Computed values

Calculations on CaCoRhB2 in I-4m2 with r2SCAN yield a unscreened plasma energy of free electrons of 2.24 eV, a least unscreened plasma energy over polarisations of 1.70 eV, a lowest plasmon of 14.54 eV, a sunlight absorbed by an opaque piece of 52 %, a daylight through a 10 nm film of 40 % and a width of hyperbolic range of 0.00 eV.
With r2SCAN, we obtain for Mg5WRh6 in Immm a unscreened plasma energy of free electrons of 4.03 eV, a least unscreened plasma energy over polarisations of 3.39 eV, a lowest plasmon of 15.92 eV, a sunlight absorbed by an opaque piece of 41 %, a daylight through a 10 nm film of 19 % and a width of hyperbolic range of 0.00 eV.
With r²SCAN+rVV10, we obtain for SrHfBi2 in R-3m a unscreened plasma energy of free electrons of 2.28 eV, a least unscreened plasma energy over polarisations of 1.86 eV, a lowest plasmon of 12.07 eV, a sunlight absorbed by an opaque piece of 56 %, a daylight through a 10 nm film of 44 % and a width of hyperbolic range of 0.00 eV.
Calculations on HfRuP in Pnma with r2SCAN yield a unscreened plasma energy of free electrons of 2.80 eV, a least unscreened plasma energy over polarisations of 2.59 eV, a lowest plasmon of 21.83 eV, a sunlight absorbed by an opaque piece of 49 %, a daylight through a 10 nm film of 21 % and a width of hyperbolic range of 0.00 eV.
Calculations on Pt2CuIn in P4/mmm with r2SCAN yield a unscreened plasma energy of free electrons of 5.22 eV, a least unscreened plasma energy over polarisations of 4.63 eV, a plasmonic quality −ε1/ε2 at 633 nm of 0.26, a sunlight absorbed by an opaque piece of 36 %, a daylight through a 10 nm film of 25 % and a width of hyperbolic range of 0.00 eV.
Calculations on ordered Mg0.75Zn0.25Rh in R-3m with r2SCAN yield a unscreened plasma energy of free electrons of 6.21 eV, a least unscreened plasma energy over polarisations of 6.02 eV, a lowest plasmon of 15.55 eV, a plasmonic quality −ε1/ε2 at 633 nm of 0.44, a sunlight absorbed by an opaque piece of 32 % and a daylight through a 10 nm film of 38 %.
Calculations on Mg2Ag7Sn2Bi in Cmmm with r2SCAN yield a unscreened plasma energy of free electrons of 5.71 eV, a least unscreened plasma energy over polarisations of 4.69 eV, a lowest plasmon of 10.32 eV, a plasmonic quality −ε1/ε2 at 633 nm of 0.66, a sunlight absorbed by an opaque piece of 29 % and a daylight through a 10 nm film of 25 %.
Calculations on MgCuAl3 in Pnma with r2SCAN yield a unscreened plasma energy of free electrons of 5.43 eV, a least unscreened plasma energy over polarisations of 4.26 eV, a lowest plasmon of 14.77 eV, a plasmonic quality −ε1/ε2 at 633 nm of 0.38, a sunlight absorbed by an opaque piece of 26 % and a daylight through a 10 nm film of 10 %.